Simulation summary

monoclinic PdSCl4 [C2/c, monoclinic] | r2SCAN+rVV10 | n-type DOS effective mass 2.4 m_e | conduction-band effective DOS at 300 K 9.5e+19 cm^-3 | energy separation between the two lowest conduction bands 0.00 eV | valence-band hole effective mass 16 m_e | valence band DOS mass 9.5 m_e | Nv at 300 K 7.3e+20 cm^-3
Cs2Li2SSe [P4mm] | DFT-PBEsol | elastic stiffness constant C13 15.14 GPa | elastic stiffness constant C33 28.16 GPa | elastic stiffness constant C44 12.73 GPa | νH 0.234 | longitudinal acoustic velocity (polycrystalline average) 3.162 km/s | vt (polycrystal) 1.864 km/s
tetragonal Cs2MnBr2Cl4 [I4/mmm, tetragonal] | DFT-HSE06 | theoretical smallest direct band-gap energy Eg,dir 1.68 eV
bixbyite In2O3 [Ia-3], Na on In's site, site 24d at 0.28 0 0.25 | r2SCAN with HSE06 band edges (remark: further charges may be stable) | (-/0) thermodynamic transition level above the valence band edge 1.39 eV | (-/0) thermodynamic transition level below the conduction band edge 1.20 eV | (2-/-) thermodynamic transition level above the valence band edge 1.58 eV | (2-/-) thermodynamic transition level below the conduction band edge 1.01 eV
Sc3Pd2CuAl3 [P-62m] | DFT-r2SCAN | C_abs/V of a small sphere in water (400–700 nm) 17 μm²/μm³ | C_abs/V of a small sphere in water (700–1350 nm) 4.7 μm²/μm³
orthorhombic Fe3Cu [Cmcm, orthorhombic] | BEEF-vdW (remark: doubtful: it includes the strain energy of another functional's geometry) | ΔEf 0.16 eV/atom
rhombohedral InGa4P2Sb3 [R3m, rhombohedral] | DFT-PBEsol | D(E) averaged from about 0.2 eV below to about 0.2 eV above EF 0.034 states/eV per atom | GH 32.84 GPa | VRH-averaged elastic modulus E 83.03 GPa | elastic stiffness constant C11 106.5 GPa | elastic stiffness constant C12 37.43 GPa | elastic stiffness constant C13 29.93 GPa
cubic ScZnNiIn [F-43m, cubic] | DFT-r2SCAN | D(E) averaged from about 0.2 eV below to about 0.2 eV above EF 0.467 states/eV per atom | mean carrier speed at the Fermi energy 4.647 10⁵ m/s | free-carrier plasma energy averaged over all directions 4.271 eV | (ρλ)_avg over directions 14.04 10⁻¹⁶ Ω m²
monoclinic Sr2Ti4O9F2 [C2/m, monoclinic] | DFT-r2SCAN | VB1–VB2 splitting 0.02 eV
orthorhombic Ba5Sb4(100) grown on hexagonal BN(0001) | r2SCAN+rVV10 with HSE06 band edges | valence band lineup (film measured from the substrate) 2.66 eV | conduction band lineup (film measured from the substrate) -2.15 eV
monoclinic ZnMnO(PO4) [C2/c, monoclinic] | r2SCAN+U | Zn phonon band center 158 cm^-1 | Mn phonon band center 280 cm^-1 | P phonon band center 629 cm^-1 | O phonon band center 496 cm^-1
LaFeSn2 [P-1] | DFT-r2SCAN | resistivity × MFP, worst axis 58.9 ×10⁻¹⁶ Ω m²